GGA-PBEsol run on RhAg6 in I4/mmm finished: net magnetic moment = 0.37 μB per formula unit
PBEsol+SOC run on Sm2NiZnO6 in #12 (remark: another spin order may be lower) finished: magnetic moment = 9.92 μB/formula unit
r2SCAN+rVV10 run on MgC2 in P42/mnm finished: magnetic moment = 0.00 μB per formula unit
r²SCAN run on RePt3 in R-3m finished: total magnetic moment = 0.00 μB/formula unit
GGA-PBEsol run on MnCuZn6 in #123 finished: net moment per formula unit = 3.04 μB
GGA-PBE run on Ni5Au3 in I4/mmm (remark: another spin order may be lower) finished: magnetic moment per formula unit = 2.21 μB
GGA-PBE run on ZrNbTi2O8 in #21 (remark: another spin order may be lower) finished: total spin moment = 0.63 μB/formula unit
r2SCAN+rVV10 run on GeAs2Se5 in #4 finished: total spin moment = 0.00 μB/formula unit